DFT-r2SCAN predicts that orthorhombic AgOHF (P2₁2₁2₁, No. 19) has a mean atomic volume of 10.9 Å³/atom.
DFT-r2SCAN gives tetragonal AlAg₂Ca₅ (I4/mcm, No. 140) a mean atomic volume of 29.9 Å³/atom.
SevenNet-l3i5 (machine-learned potential) predicts that tetragonal Pd₄RhSc₅ (P4/mmm, No. 123) has a mean atomic volume of 18.0 Å³/atom.
DFT-r2SCAN predicts that hexagonal Mn₂Tb₃C₆ (P6₃/m, No. 176) has a mean atomic volume of 13.0 Å³/atom.
DFT-r2SCAN predicts that monoclinic BiPdMg₄ (C2/c, No. 15) has a mean atomic volume of 22.9 Å³/atom.
DFT-r2SCAN gives AuGeSb (F-43m) a mean atomic volume of 23.4 Å³/atom.
DFT-r2SCAN gives monoclinic Ba₄SeS₃I₄ (C2, No. 5) a mean atomic volume of 37.9 Å³/atom.
rVV10 predicts that Hf4S5Te3 (Pm) (-0.8% uniaxial strain along [100]) has a mean atomic volume of 26.2 Å³/atom.
DFT-r2SCAN predicts that ScMgCu4Al2 (P4/mmm) has a mean atomic volume of 14.3 Å³/atom.
DFT-r2SCAN gives tetragonal SnIn₂Ti₅ (I4/mmm, No. 139) a mean atomic volume of 18.6 Å³/atom.
DFT-r2SCAN predicts that tetragonal Nb₃Pb₂AgO₁₀ (I4₁/amd, No. 141) has a mean atomic volume of 13.9 Å³/atom.
DFT-PBEsol predicts that ScHfPt6 (P4/mmm) has a mean atomic volume of 15.6 Å³/atom.